Simulation summary

* IrBaLiH6 in F-43m: revTPSS unit cell volume (Z = 4) 441.3 Å³
* VTaO5 in P-1: r2SCAN unit cell volume 155.1 Å³, number of atoms in the cell 14
* Cr3C2 (chrome carbide) in Pnma: PBE+D3 unit cell volume (Z = 4) 171.2 Å³
* PbScLa in I4/mmm: PET-OMAD-S (machine-learned potential) unit cell volume (Z = 4) 350.3 Å³